Simulation summary

crystal  space group  case  theory  remark  result
La2MgPtO6  P21/c  at 300 K  r2SCAN meta-GGA  -  phonon frequency at 50% of cumulative κ_lat (grain size 100 nm) 64 cm⁻¹; phonon frequency at 90% of cumulative κ_lat (grain size 100 nm) 169 cm⁻¹
Na₂PdC₂  P3̄m1, #164  -  r2SCAN meta-GGA  -  in-plane (ab) hole effective mass 9.3 m_e; effective mass of holes in the c direction 0.30 m_e
Au₂POF₅  Imm2, #44  at the lattice parameters of Ag₂POF₅  SevenNet-0 (machine-learned potential)  without LO-TO splitting  highest phonon wavenumber at q = 0 (without LO–TO splitting) 786 cm⁻¹
ZrTa₂Te₆  C2/m, #12  -  r2SCAN+rVV10  -  Ta NQCC (absolute value) 1403 MHz; highest pure quadrupole resonance frequency of tantalum 299 MHz
SrAgGa2Al  I-4m2  -  r2SCAN meta-GGA  -  density of states at the Fermi level 0.32 per eV per atom
Ba₂CaF₆  Immm, #71  Y(Ba) defect  HSE06 hybrid DFT  -  (+1/0) charge transition level above the VBM 8.01 eV; donor ionization energy (+1/0) 0.65 eV; acceptor ionization energy (0/-1) 8.09 eV; (0/-1) charge transition level below the CBM 0.57 eV; (-1/-2) charge transition level above the VBM 8.40 eV; (-1/-2) charge transition level below the CBM 0.26 eV
Sc₂GeTe(112̄0) surface  R3m, #160  7.9 Å thick layer  PET-OMAD-S (machine-learned potential)  -  surface energy per unit area 1.16 J m⁻²
LiZnCrF₆  P3̄1c, #163  -  r2SCAN+U shifted to the HSE06 gap  -  direct absorption edge (α = 1 μm⁻¹) 5.86 eV; computed optical absorption onset relative to Eg 0.15 eV; direct absorption edge (α = 10 μm⁻¹) 7.59 eV; absorption coefficient at 589 nm from direct transitions 0.00 per μm; photovoltaic efficiency limit of a 0.5 μm film from direct optical transitions 0.0 %
GdCuW₂O₈  P1̄, #2  -  r2SCAN meta-GGA  -  Cu NQCC (absolute value) 38.3 MHz; highest pure quadrupole resonance frequency of copper 21.6 MHz
CaAuAs(101̄2) surface  P6₃/mmc, #194  -  r2SCAN+rVV10  -  WF 3.71 eV
Rh2SnBi  P-6m2  -  r2SCAN meta-GGA  -  absorption cross section per particle volume (C_abs/V) for a small sphere immersed in water, 400 to 700 nm 20 μm²/μm³; absorption cross section per particle volume (C_abs/V) for a small sphere immersed in water, 700 to 1350 nm 6.1 μm²/μm³
BaRa₂Sc₃Si₃H₃  R3, #146  -  PET-MAD-S 1.6 (machine-learned potential)  without LO-TO splitting  highest phonon wavenumber at q = 0 (without LO–TO splitting) 1046 cm⁻¹
LiSr₂CeTe₄  P2/m, #10  -  r2SCAN+rVV10  -  average volume of lithium atoms by Bader partitioning 4.7 Å³; average volume of strontium atoms by Bader partitioning 20.3 Å³; average volume of cerium atoms by Bader partitioning 22.8 Å³; average volume of tellurium atoms by Bader partitioning 51.3 Å³
FeB-type YPt  Pnma, #62  -  r2SCAN meta-GGA  -  ρ_calc 10.69 g/cc; signed distance to the hull of all other phases (positive above) -96 meV/atom; cohesion energy 6.25 eV atom⁻¹; DOS at the Fermi level 0.57 per eV per atom
CaV₃O(PO₄)₃  P2₁, #4  -  r2SCAN+U  -  conduction-band density-of-states effective mass 10 m_e; effective conduction band density of states (300 K) 8e+20 cm⁻³; energy separation to the next conduction band of the same spin 0.00 eV; energy of the opposite-spin conduction band minimum above the CBM 1.27 eV; mh* 6.3 m_e; hole density-of-states effective mass 5.9 m_e
Rb₃Mg₂PuCl₉  P3̄m1, #164  -  r2SCAN+rVV10  -  formation energy relative to the convex hull 46 meV/atom; cohesion energy 3.71 eV atom⁻¹; ρ_calc 3.49 g/cc; spin-orbit-corrected formation energy per atom -2.247 eV atom⁻¹
ScHf₄Ru₅  P4/mmm, #123  -  r2SCAN meta-GGA  -  scandium 3d density of states at the Fermi energy per eV per scandium atom 0.22; hafnium 5d density of states at the Fermi energy per eV per hafnium atom 0.16; ruthenium 4d density of states at the Fermi energy per eV per ruthenium atom 0.14
ZnMnIn4S8  Cm  -  r2SCAN+rVV10  -  Mn NQCC (absolute value) 7.06 MHz; highest pure quadrupole resonance frequency of manganese 2.11 MHz
Cs₃Ce₂AcS₆  C2/m, #12  -  r2SCAN+rVV10  -  Ce spin moment magnitude (with SOC) 0.99 μB
zircon-type HoPO₄(100) surface  -  -  r2SCAN+rVV10  4f levels left out  E_vac − E_VBM 7.62 eV
LiAuS  Fddd, #70  -  r2SCAN+rVV10  -  E_f -0.79 eV atom⁻¹
Ti6VTe2  P-62m  -  r2SCAN meta-GGA  -  magnetization 0.21 T; spin polarisation at the Fermi level 45 %
MoₓW₁₋ₓO₃ (x = 0.625)  P2₁/c, #14  statistically disordered mixed crystal  HSE06 hybrid DFT  -  computed E_gap with SO coupling 2.76 eV; computed band-gap bowing 0.24 eV
K₂AgTaTe₄  Fddd, #70  -  perturbation theory (r2SCAN)  -  optical dielectric constant (AMSET input) 5.8
MgCd₇Te₈  F4̄3m, #216  Li(Mg) defect, in the growth environment that most promotes this defect  r2SCAN+rVV10 with HSE06 band edges  -  defect formation enthalpy with the Fermi energy at midgap 0.20 eV
TaNi2Cu  I4/mmm  -  r2SCAN meta-GGA  -  volume per atom 12.3 A^3/atom
CaSO₄  P6₄22, #181  T = 600 K  r2SCAN meta-GGA  -  cubic anharmonic force as a percentage of the harmonic force at classical thermal displacements 19
HfTiMoNi  F4̄3m, #216  neutral Vac(Hf) defect, 32-atom host supercell, chemical potentials taken from the elemental phases  HSE06 hybrid DFT  doubtful: it includes the strain energy of another functional's geometry  defect formation enthalpy ΔHf 4.13 eV
Rb₃ScTh₂Te₆  C2/m, #12  -  r2SCAN+rVV10  -  unscreened plasma frequency 2.20 eV; √⟨v_F²⟩ 3.41 ×10⁵ m/s; ρ·λ 35.7 ×10⁻¹⁶ Ω m²; ωp,min 1.08 eV; maximum plasma frequency 2.59 eV; resistivity–mean free path product along the best axis 25.8 ×10⁻¹⁶ Ω m²
SrAgSeF  P4/nmm, #129  -  r2SCAN+rVV10  -  ρ_calc 6.16 g/cc; signed distance to the hull of all other phases (positive above) -35 meV/atom; cohesion energy 4.46 eV atom⁻¹
LiCuFeSnS₄  I4̄, #82  -  r2SCAN meta-GGA  -  K0 58 GPa
SiSe₂  I4̄2d, #122  Vac(Se) defect  r2SCAN+rVV10 with HSE06 band edges  -  luminescence band width at 300 K for capture of a hole by the defect with charge -1 0.42 eV